Compound; Symmetry; Theory; Remark; Result
La5Ir2; #15; r2SCAN meta-GGA; -; "mean Bader basin volume (La) 29.0 Å³; mean Bader basin volume (Ir) 34.8 Å³"
rhombohedral RbSmS2(0001)/cubic SrS(100) stack; -; r2SCAN+rVV10 with HSE06 band edges; 4f levels left out; "valence offset (film less substrate) 2.64 eV; conduction offset (film less substrate) 2.31 eV"
MgZnS2; I-42d; r2SCAN+rVV10; -; energy of formation -1.29 eV per atom
InCr5S8; #1; r2SCAN meta-GGA; -; "bulk over shear modulus 1.57; longitudinal sound speed 5.21 km/s; transverse sound speed 3.06 km/s; mean sound speed 3.39 km/s; Debye temperature 382 K; minimum lattice thermal conductivity 0.90 W/(m K)"
LiSr2CuN2; P42/mnm; r2SCAN meta-GGA; -; "field gradient Vzz (Li) -0.68 ×10²¹ V/m²; field gradient's asymmetry (Li) 0.05; quadrupole coupling size (Li) 0.661 MHz; highest NQR line (Li) 0.331 MHz; field gradient Vzz (Sr) -8.77 ×10²¹ V/m²; field gradient's asymmetry (Sr) 0.00"
NiCu3; #65; DFT (PBEsol); -; volume 11.0 Å³ per atom
Fe3PtN; Pm-3m; DFT (PBEsol); -; "electron phonon coupling lambda (carriers by spin, minority) 0.70; transport electron phonon coupling (carriers by spin, minority) 0.69"
Mn2NiPd5; I4/mmm; r2SCAN meta-GGA; -; "interband ε2 (3 eV) 13; interband ε2 (5 eV) 5.4"
AgAlGeS4; #82; r2SCAN meta-GGA; doubtful; mean electron mass 1.15 electron masses
melt-quenched amorphous ZnO-Ga2O3 (molar ratio 71.8:28.2); -; r2SCAN meta-GGA; a learned potential made the glass; static dielectric constant 12.373
K2IrBr4Cl2; #12; r2SCAN+rVV10; -; net moment 0.00 μB per atom
CsHf2(AsO4)3; R-3c; r2SCAN meta-GGA; -; "electron Frohlich coupling 2.69; electron polaron binding 164 meV; electron polaron mass 0.95 m_e; hole Frohlich coupling 8.59; mean longitudinal polar phonon 59 meV"